Calculated properties

compound, symmetry, functional, remark, ΔH_mix relative to ScRu (Pm-3m) and TiRu (Pm-3m) [meV per atom]
Ru2TiSc, "P4/mmm, no. 123", DFT (PBEsol), doubtful, 1.925